Li3LaY2Te6 (C2/m) / r²SCAN+rVV10 / formation energy from the elements: -1.55 eV atom⁻¹
CaYNi$_4$Si$_4$ (P4/mmm, no. 123) / r²SCAN / formation energy from the elements: -0.76 eV atom⁻¹
ZnMnCr$_2$O$_6$ (R3, no. 146) / r²SCAN+U / formation energy from the elements: -2.09 eV atom⁻¹
Li$_2$ScMnSe$_4$ (P2/m, no. 10) / r²SCAN+rVV10 (remark: doubtful: it includes the strain energy of another functional's geometry) / formation energy from the elements: -1.42 eV atom⁻¹
Sc$_2$HfAu$_2$ (P$\bar{3}$m1, no. 164) / GGA-PBEsol / formation energy from the elements: -0.43 eV atom⁻¹
NbZnCd$_2$ (P4/mmm, no. 123) / LDA (remark: doubtful: it includes the strain energy of another functional's geometry) / formation energy from the elements: 0.04 eV atom⁻¹
NbFe$_2$Ni (P4/mmm, no. 123) / r²SCAN / formation energy from the elements: 0.02 eV atom⁻¹
MgCd$_2$(PO$_4$)$_2$ (P$\bar{1}$, no. 2) / r²SCAN / formation energy from the elements: -2.28 eV atom⁻¹
SrInAlGe$_2$ (P3m1, no. 156) / HSE06 (remark: doubtful: it includes the strain energy of another functional's geometry) / formation energy from the elements: -0.36 eV atom⁻¹
NiPd4Ag2 (Cmmm) / r²SCAN / formation energy from the elements: -0.01 eV atom⁻¹
ordered PbS$_{0.25}$Se$_{0.5}$Te$_{0.25}$ (F222, no. 22) / GGA-PBEsol (remark: doubtful: it relaxed to a cell whose proportions differ from the given one's by over 8%) / formation energy from the elements: -0.46 eV atom⁻¹
Sr2Pd4As3P (P-4m2) / r²SCAN / formation energy from the elements: -0.83 eV atom⁻¹
Lu$_2$CuO$_4$ (I4/mmm, no. 139) / r²SCAN / formation energy from the elements: -2.90 eV atom⁻¹
ordered La$_2$In$_{0.5}$Al$_{0.5}$ (C2/m, no. 12) / r²SCAN / formation energy from the elements: -0.37 eV atom⁻¹
ordered Hg$_{0.75}$Zn$_{0.25}$S$_{0.5}$Te$_{0.5}$ (Amm2, no. 38) / r²SCAN+D3(BJ)-ATM / formation energy from the elements: -0.30 eV atom⁻¹
Sc$_4$MoAl$_3$ (I4/mmm, no. 139) / r²SCAN / formation energy from the elements: -0.38 eV atom⁻¹
Al$_3$Si$_4$Sb$_3$ (R$\bar{3}$m, no. 166) / r²SCAN+rVV10 / formation energy from the elements: 0.22 eV atom⁻¹
Co$_2$ZrSiGe (Cmmm, no. 65), 1 + 1 superlattice / AM05 (remark: doubtful: it includes the strain energy of another functional's geometry) / formation energy from the elements: -0.74 eV atom⁻¹
Sr$_2$InAlO$_5$ (Cmc2$_1$, no. 36) / r²SCAN / formation energy from the elements: -2.77 eV atom⁻¹
Nb$_3$Co$_3$Al$_2$ (R32, no. 155) / MACE-MPA-0 (machine-learned potential) / formation energy from the elements: -0.17 eV atom⁻¹
CsRbK$_2$OI$_2$ (I4mm, no. 107) / HSE06 / formation energy from the elements: -1.44 eV atom⁻¹
Sr$_2$PdCu (R3m, no. 160) / r²SCAN+rVV10 / formation energy from the elements: -0.31 eV atom⁻¹
NaYZnSe3 (P21/m) / r²SCAN+rVV10 / formation energy from the elements: -1.52 eV atom⁻¹
YCuAlP (P4/nmm, no. 129) / r²SCAN+rVV10 / formation energy from the elements: -1.01 eV atom⁻¹